{"formula": "MnRuRhZn", "sg": "F-43m", "xc": "r²SCAN", "first-neighbor distance r(Mn–Rh) [Å]": 2.58, "first-neighbor distance r(Mn–Ru) [Å]": 2.58, "first-neighbor distance r(Ru–Zn) [Å]": 2.58}
{"formula": "Y2ScAlO6", "sg": "P21/c", "xc": "r²SCAN", "first-neighbor distance r(Al–O) [Å]": 1.91, "first-neighbor distance r(Sc–O) [Å]": 2.08, "first-neighbor distance r(Y–O) [Å]": 2.24}
{"formula": "Ba2Au4AlGe3", "sg": "P-4m2", "xc": "r²SCAN", "first-neighbor distance r(Au–Al) [Å]": 2.64, "first-neighbor distance r(Au–Ge) [Å]": 2.64, "first-neighbor distance r(Ba–Ge) [Å]": 3.47}
{"formula": "C9H18N2O3S", "sg": "P21, No. 4", "xc": "r2SCAN+rVV10", "first-neighbor distance r(H–N) [Å]": 1.01, "first-neighbor distance r(C–H) [Å]": 1.09, "first-neighbor distance r(C–O) [Å]": 1.24, "first-neighbor distance r(O–S) [Å]": 1.44, "C–C nearest-neighbor distance [Å]": 1.52}
{"formula": "IrMoTaZr", "sg": "F-43m, No. 216", "xc": "r²SCAN", "first-neighbor distance r(Ta–Ir) [Å]": 2.81, "first-neighbor distance r(Ta–Mo) [Å]": 2.81, "first-neighbor distance r(Zr–Mo) [Å]": 2.81}
{"formula": "OsAlBaO6", "sg": "P312, No. 149", "xc": "r²SCAN", "first-neighbor distance r(Os–O) [Å]": 1.88, "first-neighbor distance r(Al–O) [Å]": 1.89, "first-neighbor distance r(Ba–O) [Å]": 2.71}
{"formula": "rhombohedral Mo4GaS8", "xc": "r²SCAN", "first-neighbor distance r(Ga–S) [Å]": 2.29, "first-neighbor distance r(Mo–S) [Å]": 2.33}
{"formula": "NaTlSn2F6", "sg": "R3", "xc": "r2SCAN+rVV10", "first-neighbor distance r(Sn–F) [Å]": 2.06, "first-neighbor distance r(Na–F) [Å]": 2.27, "first-neighbor distance r(Tl–F) [Å]": 2.75}